Computed values

## MgZrO3 [P4mm]
MACE-MPA-0+D3(BJ) (machine-learned potential) results
conventional cell volume: 73.11 Å³
number of atoms in the cell: 5